DFT results

When a 2D slab of PAsO4 (Pnma, no. 62) (1-layer slab) is calculated with LDA, the cleavage energy is 0.89 J/m².

When a 2D slab of ordered WS1.5Te0.5 (Pmn21, no. 31) (2L) is calculated with PBE+D3(BJ), the cleavage energy is 0.65 J/m².

When a 2D slab of ordered MoTe1.5S0.5 (Cm, no. 8) (2L) is calculated with rVV10, the cleavage energy is 0.47 J/m².

We ran PBE+D3(BJ) on a 2D slab of MoSSe (Cm, no. 8) (1-layer slab) and found that its cleavage energy is 0.53 J/m².

When a 2D slab of Sb2SeTe2 (Pm, no. 6) (2L) is calculated with PBE+D3(BJ), the cleavage energy is 0.43 J/m².

When a 2D slab of ordered SnS0.5Se1.5 (Pm, no. 6) (3L) is calculated with PBE+D3, the cleavage energy is 0.35 J/m².

We ran PET-OMat-S+D3(BJ) (machine-learned potential) on a 2D slab of ordered Hf0.5Zr0.5S2 (C2/m, no. 12) (3L) and found that its cleavage energy is 0.44 J/m².

We ran PBE+D3(BJ) on a sheet of SnMoS4 (Pmmn) (2 layers) and found that its cleavage energy is 0.47 J/m².

When a 2D slab of ordered In0.5Ga0.5S (R3m, no. 160) (3L) is calculated with PBE+D3(BJ), the cleavage energy is 0.31 J/m².

When a 2D slab of graphite (C) (P63/mmc, no. 194) (2L) is calculated with rev-vdW-DF2, the cleavage energy is 0.42 J/m².

When a sheet of 3R-MoS2 (R3m) (3 layers) is calculated with PET-OMat-S+D3(BJ) (machine-learned potential), the cleavage energy is 0.50 J/m².

When a sheet of SnCuO2 (P4mm) (4 layers) is calculated with PBE+D3(BJ), the cleavage energy is 0.40 J/m².

We ran r2SCAN+D3(BJ) on a 2D slab of BiSbTe3 (R3m, no. 160) (2L) and found that its cleavage energy is 0.33 J/m².

We ran PET-OMAD-S+D3(BJ) (machine-learned potential) on a sheet of InGaTe2 (Pm) (1 layer) and found that its cleavage energy is 0.50 J/m².

When a 2D slab of 2H-WSSe (4L) is calculated with r2SCAN+D3(BJ), the cleavage energy is 0.55 J/m².

When a 2D slab of orthorhombic GeS (Pnma, no. 62) (3L) is calculated with rev-vdW-DF2, the cleavage energy is 0.50 J/m².